Simulation summary

## Co₅SiB₂ [I4/mcm]
r²SCAN results
states at the Fermi level per eV per atom of its element (Co 3d): 0.44
states at the Fermi level per eV per atom of its element (Si 3p): 0.14
states at the Fermi level per eV per atom of its element (B 2p): 0.16

## ScMg₃Pt₃ [Cmmm]
r²SCAN results
states at the Fermi level per eV per atom of its element (Sc 3d): 0.66
states at the Fermi level per eV per atom of its element (Pt 5d): 0.13

## Ba₆Mg₅Ag [Cmmm]
r²SCAN results
states at the Fermi level per eV per atom of its element (Ba 5d): 1.06
states at the Fermi level per eV per atom of its element (Ag 4d): 0.028

## Sr₃Ag₂ [P4/mbm]
r²SCAN results
states at the Fermi level per eV per atom of its element (Sr 4d): 0.82
states at the Fermi level per eV per atom of its element (Ag 4d): 0.031

## Ti4CrMn5 [P4/mmm]
r²SCAN results
states at the Fermi level per eV per atom of its element (Ti 3d): 0.62
states at the Fermi level per eV per atom of its element (Cr 3d): 0.46
states at the Fermi level per eV per atom of its element (Mn 3d): 0.77

## Zr2Se [C2/m]
r²SCAN results
states at the Fermi level per eV per atom of its element (Zr 4d): 1.03
states at the Fermi level per eV per atom of its element (Se 4p): 0.095

## Pd8TeSe2 [C2/m]
r²SCAN results
states at the Fermi level per eV per atom of its element (Pd 4d): 0.43
states at the Fermi level per eV per atom of its element (Te 5s): 0.093
states at the Fermi level per eV per atom of its element (Te 5p): 0.47
states at the Fermi level per eV per atom of its element (Se 4p): 0.58

## LaNi₁₀Si₂ [P4/nmm]
r²SCAN results
states at the Fermi level per eV per atom of its element (La 5d): 0.15
states at the Fermi level per eV per atom of its element (La 4f): 0.044
states at the Fermi level per eV per atom of its element (Ni 3d): 0.62
states at the Fermi level per eV per atom of its element (Si 3p): 0.20

## Ba4AuSn [C2/c]
r²SCAN results
states at the Fermi level per eV per atom of its element (Ba 5d): 0.72
states at the Fermi level per eV per atom of its element (Au 5d): 0.033
states at the Fermi level per eV per atom of its element (Sn 5s): 0.024
states at the Fermi level per eV per atom of its element (Sn 5p): 0.35

## CrMnInC [P-3m1]
r²SCAN results
states at the Fermi level per eV per atom of its element (Cr 3d): 0.21
states at the Fermi level per eV per atom of its element (Mn 3d): 0.71
states at the Fermi level per eV per atom of its element (In 5s): 0.021
states at the Fermi level per eV per atom of its element (In 5p): 0.14
states at the Fermi level per eV per atom of its element (C 2p): 0.040

## Ca₄Ir₇As₆ [Im-3m]
r²SCAN results
states at the Fermi level per eV per atom of its element (Ca 3d): 0.21
states at the Fermi level per eV per atom of its element (Ir 5d): 0.64
states at the Fermi level per eV per atom of its element (As 4s): 0.077
states at the Fermi level per eV per atom of its element (As 4p): 0.23

## Sr₂Cu₂Zn₁₅ [R-3m]
r²SCAN results
states at the Fermi level per eV per atom of its element (Sr 4d): 0.82
states at the Fermi level per eV per atom of its element (Cu 3d): 0.085
states at the Fermi level per eV per atom of its element (Zn 3d): 0.008

## SrPd3P [P4mm]
r²SCAN results
states at the Fermi level per eV per atom of its element (Sr 4d): 0.23
states at the Fermi level per eV per atom of its element (Pd 4d): 0.27
states at the Fermi level per eV per atom of its element (P 3p): 0.47

## Mo₅Al [C2/m]
r²SCAN results
states at the Fermi level per eV per atom of its element (Mo 4d): 0.52
states at the Fermi level per eV per atom of its element (Al 3p): 0.20

## Ti₃PtAl₂N [Fd-3m]
r²SCAN results
states at the Fermi level per eV per atom of its element (Ti 3d): 0.66
states at the Fermi level per eV per atom of its element (Pt 5d): 0.15
states at the Fermi level per eV per atom of its element (Al 3p): 0.19
states at the Fermi level per eV per atom of its element (N 2p): 0.025

## AgCdCr₄Se₈ [F-43m]
r²SCAN results
states at the Fermi level per eV per atom of its element (Ag 4d): 0.28
states at the Fermi level per eV per atom of its element (Cd 4d): 0.021
states at the Fermi level per eV per atom of its element (Cr 3d): 0.21
states at the Fermi level per eV per atom of its element (Se 4p): 0.45